Calculated properties

| crystal | space group | system | functional | remark | result |
|---|---|---|---|---|---|
| CuAu-I ordered InGaAs2 | P-4m2 | Zn on Ga's site next to a vacancy of Ga, an ordered alloy | HSE06 | Zn_Ga–v_Ga(-1) can rearrange into a lower defect; Zn_Ga–v_Ga can rearrange into a lower defect; shallow levels aren't counted | highest stable q -1 e |
| LaRu3Si7 | R-3c | - | r2SCAN | - | absolute value of eQV_zz/h at the ruthenium nucleus 32.6 MHz; highest-frequency Ru NQR line 8.65 MHz |
| YbPd(100) surface | #221 | outermost layer Yb, subsurface Pd and, on the other side, outermost layer Pd, subsurface Yb | r2SCAN | - | mean surface energy γ 1.52 J/m2; mean tensile surface stress averaged over in-plane directions -0.1 N/m |
| MgNi9Ge2AsO16 | #166 | - | r2SCAN+U | - | bulk modulus B_0 180 GPa |
| pyrochlore Y2Hf2O7 | Fd-3m | - | r2SCAN | - | vibrational free energy at 50 K 60 meV atom⁻¹; vibrational free energy at 100 K 58 meV atom⁻¹; vibrational free energy at 200 K 46 meV atom⁻¹; vibrational free energy at 298 K 27 meV atom⁻¹; vibrational free energy at 600 K -70 meV atom⁻¹; vibrational free energy at 1000 K -255 meV atom⁻¹ |
| Sr3BiP | Pnma | - | HSE06 | - | calculated smallest direct gap 1.20 eV; calculated SOC-corrected band gap 0.90 eV; calculated spin-orbit-corrected direct band-gap energy 0.90 eV |
| GeSbP | Pm | - | r2SCAN+rVV10 | - | Sb 5p-band center vs. VBM (occupied states) -2.92 eV; 3p-projected electron count per P site in the occupied bands 3.5; P 3p-band center vs. VBM (occupied states) -3.51 eV |
| AuSnSb(001) surface | #198 | 6.6 Å film | HSE06 | - | calculated energy gap 0.0 eV |